Calculated properties

DFT-r2SCAN predicts that the Y-Pd-Al compound Y5Pd4Al (P4/mmm) has an ε″ (interband, 3 eV) of 6.4 and an ε″ (interband, 5 eV) of 9.9. DFT-r2SCAN predicts that the Mg-Al compound Mg3Al (Pm-3m) has an ε″ (interband, 3 eV) of 4.9 and an ε″ (interband, 5 eV) of 0.87.